{"compound": "lithium niobium oxide (LiNbO₂)", "space_group": "P6₃/mmc", "method": "DFT (PBEsol)", "lowest optical phonon at the zone centre (negative if imaginary) [cm⁻¹]": 70.55, "mean lattice thermal conductivity at 300 K [W/(m K)]": 22.61, "lattice thermal conductivity across the c axis at 300 K [W/(m K)]": 31.37, "mean lattice thermal conductivity at 300 K with a single isotope of each element [W/(m K)]": 23.01}